Calculated properties

## SrCa2GeN (P4/mmm)
r2SCAN results
d ln M/d ln V: 1.56
bulk modulus: 54.8 GPa

## RbNaZn2P2 (P4mm)
MS1 results
remark: doubtful
hole effective mass (harmonic mean over directions): 0.512 m₀

## C30H28N6NiO4S2 (P-1)
r2SCAN+rVV10 results
E_above_hull: 245 meV per atom
cohesive energy per atom: 4.99 eV/atom
calculated density: 1.62 g/cc

## TaPtTe5 (Cmcm)
r2SCAN+rVV10 results
N(EF) with SOC: 0.21 per eV per atom